Simulation summary

ScTiRu2 in P4/mmm, no. 123, spin-orbit: if heavy by phonons alone in r²SCAN, at 300 K → r2SCAN electron-phonon resistivity at 300 K, SOC-corrected where applicable 4.90 μΩ·cm, electron λ_mfp (300 K, r2SCAN, any SOC correction applied) 23.9 nm
ScTiCuAl4Si in Pmm2, no. 25, spin-orbit: if heavy by phonons alone in r²SCAN, at 300 K → r2SCAN electron-phonon resistivity at 300 K, SOC-corrected where applicable 10.65 μΩ·cm, electron λ_mfp (300 K, r2SCAN, any SOC correction applied) 15.6 nm
ScTiB4 in Pmmm, no. 47, spin-orbit: if heavy by phonons alone in r²SCAN, at 300 K → r2SCAN electron-phonon resistivity at 300 K, SOC-corrected where applicable 8.64 μΩ·cm, electron λ_mfp (300 K, r2SCAN, any SOC correction applied) 16.7 nm
PtTeSe in P3m1, spin-orbit: if heavy by the Boltzmann equation for a metal (on r²SCAN's electron-phonon coupling, with PBEsol's spin-orbit correction) (remark: relaxed again to a c axis 7% longer than its try's) → r2SCAN electron-phonon resistivity at 300 K, SOC-corrected where applicable 51.06 μΩ·cm, electron λ_mfp (300 K, r2SCAN, any SOC correction applied) 9.4 nm